DFT results

[r2SCAN+rVV10] cubic Ca6ThTe8 (No. 225): average QTAIM charge of Ca = 1.48 e, average QTAIM charge of Th = 2.07 e, average QTAIM charge of Te = -1.37 e
[r²SCAN] orthorhombic IrAsSe (No. 61): formation energy from the elements = -0.6 eV atom⁻¹
[r2SCAN+rVV10] BiF5 (I4/m), (100) surface, ending in F over F: E_surf = 0.2 J/m2
[optB86b-vdW] cubic Hf4GaS8 (No. 216), using the Ti4GaS8 cell parameters: calculated Eg = 0.0 eV
[SCAN+rVV10] trigonal ZrReS2Te2 (No. 156): formation energy from the elements = -0.6 eV atom⁻¹
[r²SCAN] rhombohedral Ti3Mo2N6 (No. 166): D_calc = 6.12 g cm⁻³, decomposition energy (negative if stable) = 255 meV/atom, energy of cohesion = 6.01 eV atom⁻¹, D(EF) = 0.49 per eV per atom
[r²SCAN] CaAu3Al7 (R-3c): Drude plasma frequency = 3.78 eV, root mean square (RMS) electron velocity on the Fermi surface = 4.98 ×10⁵ m/s, ρλ = 18.4 ×10⁻¹⁶ Ω m², lowest Drude plasma frequency = 3.19 eV, largest intraband plasma frequency = 4.04 eV, product of resistivity and electron mean free path along the most favourable axis = 16.6 ×10⁻¹⁶ Ω m²
[r2SCAN+rVV10] PdCoO2 (01-12) [R-3m]/TiNiSn (110) [F-43m]: d_min (film–substrate) = 1.89 Å, dipole-induced potential shift at the interface = 0.797 eV
[r2SCAN+U+rVV10] triclinic Tl2SrCrCl6 (No. 2): effective density of states in the valence band at 300 K = 2.3e+20 cm^-3, spacing between the uppermost valence band and the next one of like spin = 0.90 eV, ΔE to VB top of opposite spin = 2.00 eV
[r2SCAN+rVV10] orthorhombic Cs4P3 (No. 63): formation energy from the elements = -0.6 eV atom⁻¹
[r2SCAN+rVV10] monoclinic CsThS3 (No. 12): normalized first moment of the occupied S 3p projected density of states about the VBM = -2.16 eV
[r²SCAN] tetragonal Cu2Te2O5Br2 (No. 81): spacing between the uppermost valence band and the next one of like spin = 0.02 eV
[r2SCAN+rVV10 with HSE06 band edges] WS2 (P-6m2), S vacancy, site 2g at 0 0 0.4 (remark: further charges may be stable): zero-phonon line (ZPL) for hole capture at q = -1 = 1.32 eV, structural relaxation energy after a defect of charge -1 captures a hole = 0.08 eV, emission peak energy for radiative hole capture in charge state -1 = 1.24 eV, PL band width W(300 K) for hole capture by the -1 state = 0.15 eV
[r²SCAN] GdH2 (Fm-3m): compression modulus = 80 GPa
[r2SCAN shifted to the HSE06 gap] Li2ZrF6 (P21/c): long-wavelength refractive index = 1.52, electronic dielectric constant = 2.30, index of refraction at 589 nm = 1.53, static electronic birefringence = 0.027, birefringence (λ = 589 nm) = 0.028, Abbe no. = 85
[r2SCAN+SOC] tetragonal NbVAu2 (No. 123): atomic volume = 16 Å3/atom
[GGA-PBEsol] trigonal Mn2RuC6As6 (No. 162): minimum optical phonon frequency ω_min at the Γ point (imaginary modes negative) = 14.11 1/cm
[r2SCAN+rVV10] monoclinic Sc3SnTe2 (No. 12): ε″ (interband, 0.5 eV) = 2.5, ε″ (interband, 0.75 eV) = 5.7, ε″ (interband, 1 eV) = 9.1, ε″ (interband, 1.25 eV) = 12, ε″ (interband, 1.5 eV) = 13, ε″ (interband, 2 eV) = 13
[r²SCAN] orthorhombic BaY2O4 (No. 62), T/K = 300: cutoff frequency for 50% of the phonon heat transport = 61 1/cm, cutoff frequency for 90% of the phonon heat transport = 167 1/cm
[r2SCAN+rVV10 with HSE06 band edges] Os (0001)/CaWO4 (001) (scheelite type) interface: φBn = 1.49 eV
[r2SCAN+U] trigonal InGaMo2O8 (No. 164): Ga quadrupolar coupling constant CQ (absolute value) = 1.49 MHz, maximum gallium nuclear quadrupole resonance (NQR) frequency = 0.747 MHz, electric field gradient Vzz at Mo = 1.99 ×10²¹ V/m², asymmetry parameter of the electric field gradient at Mo = 0.00, Mo quadrupolar coupling constant CQ (absolute value) = 1.06 MHz, maximum molybdenum nuclear quadrupole resonance (NQR) frequency = 0.318 MHz
[r²SCAN] Zr3In (P63/mmc): minimum optical phonon frequency ω_min at the Γ point (imaginary modes negative) = 91.61 1/cm
[r²SCAN] tetragonal TiV3Fe4 (No. 123): 3d-projected electron count per Ti site in the occupied bands = 2.9, occupied Ti 3d band center relative to the Fermi level = -2.09 eV, 3d-projected electron count per V site in the occupied bands = 3.9, occupied V 3d band center relative to the Fermi level = -2.40 eV, 3d-projected electron count per Fe site in the occupied bands = 6.8, occupied Fe 3d band center relative to the Fermi level = -2.83 eV
[r²SCAN] rhombohedral BaAu9In2 (No. 166): ε″ (interband, 3 eV) = 9.6, ε″ (interband, 5 eV) = 4.6